Crystal; Symmetry; Method; Result
RhPoBr; C2/m; r2SCAN+rVV10; "energy above hull 0.0 meV/atom; cohesive energy 3.67 eV/atom; density 8.38 g/cm³; formation energy with spin-orbit coupling -0.367 eV/atom"
ordered RbBr₀.₇₅Cl₀.₂₅; Pm-3m; r2SCAN+rVV10; "energy above hull 11 meV/atom; cohesive energy 3.18 eV/atom; density 3.29 g/cm³"